La4Ir2Te [R-3m], (0001) surface
functional: RPBE
RPBE molecular adsorption energy of N2: -0.08 eV